crystal & space group & case & method & remark & result & lab value \\
\hline
Ga$_{3}$Al$_{2}$BN$_{6}$ & Cm, monoclinic & at 2 GPa & DFT-LDA & - & hole mass (harmonic mean over directions) 0.785 m_e & - \\
Ga$_{2}$AlPAs$_{2}$ & Pm, monoclinic & +1% biaxial strain in the (001) plane & DFT (PBEsol) & - & hole mass (harmonic mean over directions) 0.155 m_e; energy relative to the unstrained cell 2.325 meV/atom; mean in-plane stress, positive in tension 1.704 GPa & - \\
Al$_{3}$As$_{2}$Sb & I$\bar{4}$m2, tetragonal & - & DFT (PBEsol) & - & hole mass (harmonic mean over directions) 0.207 m_e; shear modulus (Hill average) 34.93 GPa; Young's modulus (Hill average) 88.86 GPa; elastic constant C11 119.0 GPa; elastic constant C12 27.54 GPa & - \\
Tl$_{2}$O & R$\bar{3}$m, rhombohedral & - & PBEsol+D3(BJ) & doubtful: the gap is so narrow that the bands may be inverted & hole mass (harmonic mean over directions) 0.102 m_e & - \\
BaF$_{2}$ & Fm$\bar{3}$m, cubic & on the lattice of PbF2 & DFT (PBE) & - & hole mass (harmonic mean over directions) 3.211 m_e & - \\
NaCl-type CsF & - & -2% biaxial strain in the (001) plane & GLLB-SC & - & hole mass (harmonic mean over directions) 1.568 m_e & - \\
Li$_{2}$TiWO$_{6}$ & R3, rhombohedral & - & PBEsol+U & - & hole mass (harmonic mean over directions) 1.969 m_e & - \\
B1 LiCl & - & - & DFT (PBE) & - & hole mass (harmonic mean over directions) 1.186 m_e; shear modulus (Hill average) 20.57 GPa; Young's modulus (Hill average) 50.82 GPa; elastic constant C11 52.45 GPa; elastic constant C12 21.82 GPa & shear modulus = 19.3 GPa, Young's modulus = 47.97 GPa (NaCl structure, polycrystal, 298 K, Voigt-Reuss-Hill average of single-crystal constants, from single-crystal elastic constants), C11 = 49.27 GPa (B1, single crystal, 298 K, adiabatic), C12 = 22.6 GPa (rock salt, single crystal) \\
BaSnS2 & P21/c & - & DFT-LDA & - & hole mass (harmonic mean over directions) 0.397 m_e & - \\
K$_{2}$PdBr$_{4}$ & P4/mmm, tetragonal & +2% uniaxial strain along [001] & WC & doubtful & hole mass (harmonic mean over directions) 3.565 m_e & - \\
rock-salt SrS & Fm-3m & +1.5% biaxial strain in the (001) plane, other dimensions held & r2SCAN meta-GGA & - & hole mass (harmonic mean over directions) 0.573 m_e; energy relative to the unstrained cell 4.713 meV/atom; mean in-plane stress, positive in tension 1.874 GPa & - \\
In$_{3}$AlGa$_{2}$N$_{6}$ & P31m, trigonal & -3% uniaxial strain along [0001] & DFT (PBE) & - & hole mass (harmonic mean over directions) 0.333 m_e & - \\